{"compound": "Al1 C4 Zr6", "space_group": "#63", "method": "r2SCAN, quasi-harmonic to first order, at constant pressure, with the electrons' part, if any", "heat capacity at constant pressure at 300 K (r2SCAN) [J/(mol K)]": 227}